Simulation summary

At the non-SCC DFTB (tight binding) level, α-quartz silica (space group P3$_1$21) shows a conventional cell volume of 110.6 Å³, a number of formula units Z of 3 and a volume per atom of 12.29 Å³.
At the DFT (LDA) level, L10 iron platinum (space group P4/mmm) shows a conventional cell volume of 25.97 Å³ and a number of atoms in the cell of 2.
At the DFT-HSE06 level, D022 Ni$_3$Mo shows a conventional cell volume of 91.42 Å³, a number of atoms in the cell of 8 and a volume per atom of 11.43 Å³.
According to DFT-r2SCAN, Sc4Pd3PtBi4 (space group P-43m) has a conventional cell volume of 271.5 Å³ and a number of formula units Z of 1.
According to EAM (force field), L11 CuNi (space group R-3m) has a conventional cell volume (hexagonal axes, 6 atoms) of 67.95 Å³.
At the MACE-MPA-0+D3(BJ) (machine-learned potential) level, Mg$_4$GeSiO$_8$ (space group F-43m) shows a conventional cell volume of 554.9 Å³ and a number of formula units Z of 4.
At the WC level, zinc telluride (ZnTe) shows a conventional cell volume (Z = 4) of 230.4 Å³ and a volume per atom of 28.80 Å³.
At the DFT-PBEsol level, ScPdIn2 (space group P4/mmm) shows a conventional cell volume of 77.37 Å³, a number of formula units Z of 1 and a volume per atom of 19.34 Å³.
According to DFT-r2SCAN, ordered Sn$_{0.125}$Si$_{0.375}$Ge$_{0.5}$ (space group P-43m) has a conventional cell volume of 183.9 Å³, a number of atoms in the cell of 8 and a volume per atom of 22.99 Å³.
According to DFT-PBEsol, MnTl$_2$FCl$_3$ (space group Immm) (remark: not the ground state) has a conventional cell volume (Z = 2) of 336.1 Å³.
According to DFT-r2SCAN, silicon pyrophosphate (SiP$_2$O$_7$) (space group P6$_3$/m) has a conventional cell volume of 231.4 Å³, a number of formula units Z of 2 and a volume per atom of 11.57 Å³.
At the revPBE+D3(BJ) level, Cd$_2$KCsCl$_6$ (space group Fm-3m) shows a conventional cell volume of 1172 Å³ and a number of formula units Z of 4.
According to DFT-PBE, alpha-FeSO4 (space group Cmcm) has a conventional cell volume (Z = 4) of 288.4 Å³.
At the r²SCAN+D3(BJ) level, MgGeSi2O7 (space group C2) shows a conventional cell volume of 223.8 Å³ and a number of atoms in the cell of 22.
At the SevenNet-0 (machine-learned potential) level, LiCuHgSnTe4 (space group I-4) shows a conventional cell volume (16 atoms) of 516.6 Å³.
According to r²SCAN+rVV10, GaCa$_3$As$_3$ (space group Pnma) has a conventional cell volume (Z = 4) of 677.9 Å³ and a volume per atom of 24.21 Å³.
According to r²SCAN+rVV10, hafnium tetrachloride (HfCl$_4$) (space group P2/c) has a conventional cell volume of 268.3 Å³ and a number of atoms in the cell of 10.
At the PET-MAD-S 1.6 (machine-learned potential) level, VMoC (space group I-42d) shows a conventional cell volume (Z = 8) of 286.8 Å³.
At the rVV10 level, WMoS$_2$Se$_2$ (space group Cm) shows a conventional cell volume of 239.4 Å³, a number of formula units Z of 2 and a volume per atom of 19.95 Å³.
According to PBE+U, Co$_4$EuBe$_4$ (space group P4$_2$/nmc) has a conventional cell volume of 210.4 Å³ and a number of atoms in the cell of 18.
According to r²SCAN+rVV10, indium(III) bromide (InBr$_3$) (space group C2/m) has a conventional cell volume of 494.9 Å³ and a number of formula units Z of 4.
At the rev-vdW-DF2 level, YPbSnI$_7$ (space group Cm) shows a conventional cell volume (20 atoms) of 827.7 Å³ and a volume per atom of 41.39 Å³.
At the DFT-HSE06 level, chalcopyrite BeSiAs$_2$ (space group I-42d) shows a conventional cell volume of 301.8 Å³, a number of atoms in the cell of 16 and a volume per atom of 18.86 Å³.
According to SevenNet-l3i5 (machine-learned potential), ZrHfCSi (space group R3m) has a conventional cell volume (hexagonal axes) of 192.3 Å³, a number of atoms in the cell of 12 and a volume per atom of 16.02 Å³.